Computed values

YbHfRe<sub>4</sub> [P-3m1, #164] by DFT (r2SCAN) => magnetic moment 0.00 μB per formula unit
TiAu<sub>2</sub>Ga [P4/mmm, #123] by PBEsol+SOC (remark: another spin order may be lower) => magnetic moment 0.82 μB per formula unit
Lu<sub>2</sub>Mn<sub>6</sub>O<sub>9</sub> [Cmc2<sub>1</sub>, #36] by r2SCAN+U => net magnetic moment per formula unit 0.00 μB
VCrB4 [R-3m] by DFT (r2SCAN) => total magnetic moment per formula unit 0.00 μB
La3Si2 [P4/mbm] by SCAN => net magnetic moment 0.83 μB per formula unit
Fe<sub>2</sub>NiRuP<sub>2</sub> [Pmc2<sub>1</sub>, #26] by DFT (r2SCAN) => magnetic moment 3.43 μB per formula unit
Na<sub>3</sub>MnSiO<sub>4</sub>(BO<sub>3</sub>) [P2<sub>1</sub>/m, #11] by r2SCAN+U => magnetic moment 0.00 μB per formula unit
Ti2Fe3Pt4 [C2/m] by BEEF-vdW => net moment 7.43 μB/formula unit
PbAl<sub>4</sub>O<sub>8</sub> [C2/m, #12] by hybrid DFT (HSE06) => total spin moment 0.00 μB per formula unit
Co<sub>4</sub>PtNi<sub>3</sub> [C2/m, #12] by DFT (r2SCAN) (remark: another spin order may be lower) => total magnetic moment 9.97 μB per formula unit
SrLaFe2O6 [Fm-3m] by hybrid DFT (HSE06) (remark: another spin order may be lower) => net magnetic moment 9.0 μB per formula unit
LiFe2(PO4)3 [R-3] by r2SCAN+U => magnetic moment 0.00 μB per formula unit
Cs<sub>2</sub>SnO<sub>3</sub> [Cmcm, #63] by DFT (r2SCAN) => net moment 0.00 μB/formula unit
SnGeSe<sub>2</sub> [R3m, #160] by optB86b-vdW => net moment 0.00 μB/formula unit
Al<sub>2</sub>NbO<sub>5</sub>F [C2/m, #12] by r2SCAN+D4 => net magnetic moment 0.00 μB per formula unit
PtGa<sub>2</sub>Te<sub>4</sub> [I4/m, #87] by HSE06+D3 => magnetic moment 0.00 μB/formula unit
Ba2PuOsO6 [Fm-3m] by DFT (r2SCAN) => total spin moment 0.00 μB/formula unit
Fe<sub>7</sub>O<sub>11</sub> [C2/c, #15] by r2SCAN+U => magnetic moment 0.00 μB/formula unit
CsMnBr3 [P63/mmc] by AM05+U+SOC (remark: not the ground state) => net magnetic moment per formula unit 5.00 μB
LaIr<sub>2</sub>SnSi [P4/nmm, #129] by DFT (PBE) => net magnetic moment per formula unit 0.00 μB
Ti<sub>4</sub>MoCu<sub>3</sub> [P4/mmm, #123] by AM05 => total spin moment per formula unit 0.28 μB
LiMoN2 [R3m] by DFT (r2SCAN) (remark: the magnetic order is undecided) => total magnetic moment 0.27 μB per formula unit
VN2Cl2 [Immm] by r2SCAN+rVV10 => net moment 0.00 μB/formula unit
YGaF<sub>6</sub> [R-3, #148] by DFT (r2SCAN) => net moment 0.00 μB per formula unit
Ba<sub>5</sub>O(PO<sub>4</sub>)<sub>3</sub> [P6<sub>3</sub>/m, #176] by DFT (r2SCAN) => total magnetic moment 0.00 μB/formula unit
BaBiO<sub>3</sub> [P-1, #2] by DFT (PBEsol) => net magnetic moment per formula unit 0.00 μB
Co<sub>3</sub>In<sub>2</sub> [P-3m1, #164] by DFT (PBEsol) (remark: another spin order may be lower) => net moment per formula unit 3.46 μB
NaMo6Se8 [R-3] by DFT (r2SCAN) => net magnetic moment 0.00 μB per formula unit
LuNi [Cmcm, #63] by DFT (PBE) => total spin moment 0.00 μB per formula unit
FeAlPb [I4mm, #107] by DFT (PBEsol) (remark: doubtful: two programs disagree under PBEsol; another spin order may be lower) => total spin moment 1.28 μB/formula unit
Cr<sub>2</sub>Co<sub>2</sub>Ni<sub>3</sub>Pt [Fmmm, #69] by hybrid DFT (HSE06) (remark: doubtful: the cell isn't fully relaxed; another spin order may be lower) => magnetic moment per formula unit 15.30 μB
CoNi<sub>3</sub>S<sub>4</sub> [P-43m, #215] by optB88-vdW+SOC => magnetic moment per formula unit 1.37 μB